First-principles data

HSE06 hybrid DFT predicts that a substitutionally disordered alloy of Sn(Se₀.₉₄₄₅Te₀.₀₅₅₅)₂ (P3̄m1) has a calculated E_g (with SOC) of 1.08 eV and a calculated min. direct E_g (sampled k-points) of 1.81 eV.

r2SCAN meta-GGA predicts that Au3 Ba2 Sr2 (I2₁3) has a calculated E_g (with SOC) of 0.00 eV.

HSE06 hybrid DFT gives a substitutionally disordered alloy of ZnSn(As₀.₈₉₆P₀.₁₀₄)₂ (I4̄2d) a calculated E_g (with SOC) of 0.77 eV and a calculated bowing constant of the band gap of 0.08 eV.

HSE06 hybrid DFT predicts that a random alloy of Hg0.371Zn0.629Te (F-43m) has a calculated E_g (with SOC) of 1.05 eV and a calculated bowing constant of the band gap of 0.51 eV.

r²SCAN+rVV10 predicts that AgCuZnGeTe4 (I-4) has a calculated E_g (with SOC) of 0.00 eV.

HSE06 hybrid DFT gives N2 Pd1 Pt1 Sr2 (Pmmm) a calculated E_g (with SOC) of 0.00 eV.

r2SCAN meta-GGA gives Y2BiWO8 (Cmmm) a calculated E_g (with SOC) of 0.00 eV.

HSE06 hybrid DFT predicts that a random alloy of AgGa0.233Al0.767O2 (R-3m) has a calculated E_g (with SOC) of 2.63 eV, a calculated min. direct E_g (sampled k-points) of 4.17 eV and a calculated bowing constant of the band gap of -0.09 eV.

r2SCAN meta-GGA gives Pt9SnSb2 (P2/m) a calculated E_g (with SOC) of 0.00 eV.

r2SCAN meta-GGA gives Co1 Ir1 Mn4 Si2 (P4̄m2) a calculated E_g (with SOC) of 0.00 eV.

r2SCAN meta-GGA predicts that O6 Pt1 Ta1 Zn1 (P4₂nm) has a calculated E_g (with SOC) of 0.00 eV.

r2SCAN meta-GGA predicts that ordered SrPt₂In₀.₅Ga₁.₅ (P4̄m2) has a calculated E_g (with SOC) of 0.00 eV.

HSE06 hybrid DFT gives a substitutionally disordered alloy of BN₀.₆₂₅P₀.₃₇₅ (P6₃/mmc) (remark: The cell didn't keep the structure that is given, since its atoms moved up to 1.5 Å from their sites, the atoms of one kind of site moved 0.48 Å together and it was strained by 20%, so its values are those of a distorted form) a calculated E_g (with SOC) of 2.91 eV.

r2SCAN meta-GGA gives Na1 O5 Pt1 V1 (C2/c) a calculated E_g (with SOC) of 0.00 eV.

r2SCAN meta-GGA gives Mg8 N12 Nb1 Sb3 (P2) a calculated E_g (with SOC) of 2.14 eV.

r2SCAN meta-GGA gives Mn2Co2NiPtGa2 (P-4m2) a calculated E_g (with SOC) of 0.00 eV.

r2SCAN meta-GGA predicts that Ga1 Ir4 Zn3 (I4/mmm) has a calculated E_g (with SOC) of 0.00 eV.

r2SCAN meta-GGA predicts that Bi2 C1 Sc6 (Fm3̄m) has a calculated E_g (with SOC) of 0.00 eV.

HSE06 hybrid DFT predicts that Ba4 I3 P1 (Cmmm) has a calculated E_g (with SOC) of 0.00 eV.

r2SCAN meta-GGA predicts that Au6 Cu5 Mn1 (P2/m) has a calculated E_g (with SOC) of 0.00 eV.

r²SCANh gives Cu1 Lu11 O28 Ta4 (P1) a calculated E_g (with SOC) of 1.82 eV and a signed distance to the hull of all other phases (positive above) of 49 meV per atom.

r2SCAN meta-GGA gives Tl-1212 TlSr₂CaCu₂O₇ a calculated E_g (with SOC) of 0.00 eV.

HSE06 hybrid DFT predicts that ordered CdTe₀.₁₂₅S₁.₈₇₅ (R3) has a calculated E_g (with SOC) of 1.94 eV.

r²SCAN+rVV10 predicts that K3PbCe3S8 (R-3m) has a calculated E_g (with SOC) of 0.00 eV.

r2SCAN meta-GGA predicts that Y3Rh9Sn3B2 (P-62m) has a calculated E_g (with SOC) of 0.00 eV.

HSE06 hybrid DFT predicts that a substitutionally disordered alloy of Cu₂MgSiSe₂.₅S₁.₅ (Pmn2₁) has a calculated E_g (with SOC) of 2.39 eV and a calculated bowing constant of the band gap of 0.26 eV.

r²SCANh gives Cu1 Mg31 N32 Nb1 Ti7 (P1) a calculated E_g (with SOC) of 2.10 eV and a signed distance to the hull of all other phases (positive above) of 58 meV per atom.

r2SCAN meta-GGA gives Nb1 Pd2 Pt5 (I4/mmm) a calculated E_g (with SOC) of 0.00 eV.

r2SCAN meta-GGA predicts that N2 Sc1 Ta1 (P6₃/mmc) has a calculated E_g (with SOC) of 0.00 eV.

r2SCAN meta-GGA gives B4 Mo1 U1 (Pbam) a calculated E_g (with SOC) of 0.00 eV.

r2SCAN meta-GGA gives In1 Mg1 Sn2 (Cmcm) a calculated E_g (with SOC) of 0.00 eV.

HSE06 hybrid DFT gives a substitutionally disordered alloy of Hf₀.₂₅Zr₀.₇₅O₂ (Pbca) a calculated E_g (with SOC) of 5.47 eV, a calculated minimum direct energy gap of 5.63 eV and a calculated bowing constant of the band gap of 0.31 eV.